Calculated properties

Compound  Symmetry  Method  Result
IrNi3  C2/m  r2SCAN  density of states at the Fermi level with spin-orbit coupling 1.02 per eV per atom; atomisation energy per atom including spin-orbit effects 5.02 eV per atom
O3Te  C2/m  r²SCAN+rVV10  phonon free energy at 50 K 79 meV atom⁻¹; phonon free energy at 100 K 77 meV atom⁻¹; phonon free energy at 200 K 69 meV atom⁻¹; phonon free energy at 298 K 55 meV atom⁻¹; phonon free energy at 600 K -21 meV atom⁻¹; phonon free energy at 1000 K -177 meV atom⁻¹